Calculated properties

Task: estimate the r2SCAN meta-GGA result for La3Mg5Ag2 (P4/mbm).
Answer: d(log moment)/d(log volume) 1.33 and bulk modulus 44.4 GPa

Task: estimate the HSE06 hybrid DFT result for tetragonal LaFeSi3 (I4mm) (remark: without LO-TO splitting).
Answer: highest Γ-point phonon frequency 395 1/cm

Task: estimate the MS-PBEl result for rhombohedral BaSrTe2O8 (R-3) (remark: doubtful).
Answer: mh* (harmonic average over directions) 3.703 m_0

Q: What does r2SCAN meta-GGA give for Gd2TiO5 (P21/c)?
A: The highest phonon frequency ω_max is 853 1/cm, the highest zone-center longitudinal optical phonon frequency is 841 1/cm, the centroid of the phonon DOS is 335 1/cm, the Debye temperature from the mean phonon frequency is 642 K, the largest phonon band gap is 115 1/cm and the zero-point energy correction is 62.3 meV per atom.

Task: estimate the PET-OMat-S (machine-learned potential) result for RuNi3 (I4/mmm).
Answer: lowest ω_opt(Γ) (< 0 if imaginary) 190.2 1/cm

Task: estimate the GGA-PBEsol result for cubic Mn2MoIn (Fm-3m).
Answer: modulus of rigidity 73 GPa and Young's modulus of elasticity 188 GPa

Task: estimate the r2SCAN meta-GGA result for tetragonal V3Ta5 (P4/mmm) (-1% (001) biaxial strain).
Answer: average volume per atom 16 Å^3/atom

Q: What does HSE06 hybrid DFT give for tetragonal ZnMnSn (P4/nmm) (remark: not the ground state)?
A: The magnetization M is 1.3 μ_B/atom.